compound & symmetry & system & method & change of net moment [μB] \\
\hline
ZnV$_3$O$_8$ & Iba2, #45 & neutral Va$_\text{O}$ defect, 8c site (0.22, 0.42, 0.35), under O-rich conditions & r2SCAN+U & 2 \\